Simulation summary

At the r2SCAN with spin–orbit coupling level, electrons in Cu2GaBS4 in I-4 shows a Seebeck coefficient at 300 K (doping 1e+18 per cm³) of -499 μV/K, a Seebeck coefficient at 300 K (doping 1e+19 per cm³) of -305 μV/K, a Seebeck coefficient at 300 K (doping 1e+20 per cm³) of -139 μV/K and a Seebeck coefficient at 300 K (doping 1e+21 per cm³) of -56 μV/K.